Simulation summary

Q: What does r²SCAN give for platinum aluminum chromium oxide (Pt2AlCrO8) (space group Immm) (at T = 600 K)?
A: The median phonon mean free path for heat conduction is 38 nm, the median group velocity of heat-carrying phonons is 3.8 km/s and the κ-weighted median phonon relaxation time is 10 ps.

Q: What does r²SCAN+U and HSE06 give for LiFe(SeO3)2 (space group I-42d)?
A: The strongest infrared line wavenumber is 710 cm^-1, the intensity of the strongest infrared line is 1678 km/mol, the summed IR intensity ΣI_IR is 7518 km/mol and the wavenumber of the highest-lying longitudinal polar phonon is 851 cm^-1.

Q: What does HSE06 give for LaBi2O4Br (space group P4/mmm)?
A: The calculated min. direct gap is 2.87 eV, the calculated energy gap including spin-orbit interaction is 1.86 eV and the calculated minimum direct band gap with spin-orbit coupling is 2.67 eV.

Q: What does PBEsol give for lead bismuth oxide (PbBi2O6) (space group P-31m)?
A: The bulk modulus B is 84 GPa.

Q: What does r²SCAN give for Al4NPAs2 (space group Pm) (remark: doubtful)?
A: The lowest optical phonon frequency at Γ (imaginary shown as negative) is 91.32 cm^-1.

Q: What does r²SCAN+rVV10 give for tantalum nickel selenide (TaNiSe3) (space group P2_1/m)?
A: The n(Ni 3d) per atom summed over filled states is 8.8, the barycentre of the filled part of the Ni 3d band referenced to the Fermi energy is -1.92 eV, the n(Ta 5d) per atom summed over filled states is 3.9, the n(Se 4p) per atom summed over filled states is 4.4 and the barycentre of the filled part of the Se 4p band referenced to the Fermi energy is -3.43 eV.

Task: estimate the r²SCAN result for Ti2NbMo2 intermetallic (space group R-3m).
Answer: spectral reflectance R(λ) at 450 nm 54 %, spectral reflectance R(λ) at 550 nm 56 %, spectral reflectance R(λ) at 633 nm 58 % and spectral reflectance R(λ) at 650 nm 59 %

Task: estimate the MACE-MPA-0 (machine-learned potential) result for MgSc2Pd3 intermetallic (space group P4/mmm) (at 2.5 GPa).
Answer: lowest optical phonon frequency at Γ (imaginary shown as negative) 81.55 cm^-1

Task: estimate the PBEsol result for Sn4SSe3 (space group C2/m) (uniaxially strained by -0.8% along [001]).
Answer: atomic volume 25.5 Å3/atom

Task: estimate the r²SCAN result for the (0001) surface of TlBiS2 (space group R-3m).
Answer: surface energy γ 0.19 J/m²

Task: estimate the r²SCAN result for BaMg5Ga3 (space group Cmcm).
Answer: ħω_p 3.28 eV, Fermi-surface rms average of v_F 5.08 ×10⁵ m/s, λ × ρ_0 25.0 ×10⁻¹⁶ Ω m², minimum plasma frequency 2.64 eV, largest principal value of ω_p 4.29 eV and ρλ along the most favorable axis 15.8 ×10⁻¹⁶ Ω m²

Task: estimate the r²SCAN + SOC result for AgPtO2 (space group C2/m).
Answer: electronic band gap at the r2SCAN+SOC level 0.33 eV